{"formula": "Cu2MoSe4", "sg": "P-42m", "xc": "r2SCAN+rVV10", "shear modulus [GPa]": 17.3, "modulus of elasticity [GPa]": 43.0, "Poisson ratio (ν)": 0.25, "density [g/cm3]": 5.40, "hydrostatic bulk modulus [GPa]": 23.6, "universal anisotropy": 2.7}
{"formula": "Ag2CeTl2Te4", "sg": "C2/m", "xc": "r2SCAN+rVV10", "shear modulus [GPa]": 15.5, "modulus of elasticity [GPa]": 40.4, "Poisson ratio (ν)": 0.31, "density [g/cm3]": 7.77, "hydrostatic bulk modulus [GPa]": 34.7, "universal anisotropy": 0.85}
{"formula": "Ta2Sr2O7", "sg": "Cmcm", "xc": "DFT-r2SCAN", "shear modulus [GPa]": 76.7, "modulus of elasticity [GPa]": 195, "Poisson ratio (ν)": 0.27, "density [g/cm3]": 6.99, "hydrostatic bulk modulus [GPa]": 134, "universal anisotropy": 0.75}
{"formula": "La2Mg16Sn", "sg": "R3m", "xc": "DFT-r2SCAN", "shear modulus [GPa]": 33.1, "modulus of elasticity [GPa]": 78.2, "Poisson ratio (ν)": 0.18, "density [g/cm3]": 2.79, "hydrostatic bulk modulus [GPa]": 40.9, "universal anisotropy": 0.04}
{"formula": "Fe2Sr2Si2C", "sg": "C2/m", "xc": "DFT-r2SCAN", "shear modulus [GPa]": 42.9, "modulus of elasticity [GPa]": 101, "Poisson ratio (ν)": 0.18, "density [g/cm3]": 4.48, "hydrostatic bulk modulus [GPa]": 51.5, "universal anisotropy": 0.77}
{"formula": "Rh6YSrB4", "sg": "Pmmm", "xc": "DFT-r2SCAN", "shear modulus [GPa]": 103, "modulus of elasticity [GPa]": 265, "Poisson ratio (ν)": 0.29, "density [g/cm3]": 8.73, "hydrostatic bulk modulus [GPa]": 207}
{"formula": "La2AuZn2", "sg": "C2/m", "xc": "DFT-r2SCAN", "shear modulus [GPa]": 18.3, "modulus of elasticity [GPa]": 49.3, "Poisson ratio (ν)": 0.35, "density [g/cm3]": 8.10, "hydrostatic bulk modulus [GPa]": 52.1, "universal anisotropy": 0.56}
{"formula": "Mn5SiB2", "sg": "I4/mcm", "xc": "DFT-r2SCAN", "shear modulus [GPa]": 135, "modulus of elasticity [GPa]": 317, "Poisson ratio (ν)": 0.18, "density [g/cm3]": 6.65, "hydrostatic bulk modulus [GPa]": 162, "universal anisotropy": 0.27}
{"formula": "PdFe2MgO6", "sg": "R3", "xc": "r2SCAN+U", "shear modulus [GPa]": 89.5, "modulus of elasticity [GPa]": 234, "Poisson ratio (ν)": 0.31, "density [g/cm3]": 5.45, "hydrostatic bulk modulus [GPa]": 200, "universal anisotropy": 0.11}
{"formula": "AgPt5Ca6", "sg": "Cmmm", "xc": "DFT-r2SCAN", "shear modulus [GPa]": 31.2, "modulus of elasticity [GPa]": 81.9, "Poisson ratio (ν)": 0.31, "density [g/cm3]": 8.57, "hydrostatic bulk modulus [GPa]": 72.0, "universal anisotropy": 0.09}
{"formula": "ZnMg2LaP3", "sg": "P6_3/mmc", "xc": "DFT-r2SCAN", "shear modulus [GPa]": 39.3, "modulus of elasticity [GPa]": 98.8, "Poisson ratio (ν)": 0.26, "density [g/cm3]": 3.61, "hydrostatic bulk modulus [GPa]": 67.9, "universal anisotropy": 0.38}
{"formula": "Ba3V2O18P4", "sg": "P-1", "xc": "DFT-r2SCAN", "shear modulus [GPa]": 34.3, "modulus of elasticity [GPa]": 86.0, "Poisson ratio (ν)": 0.25, "density [g/cm3]": 4.03, "hydrostatic bulk modulus [GPa]": 55.9, "universal anisotropy": 0.57}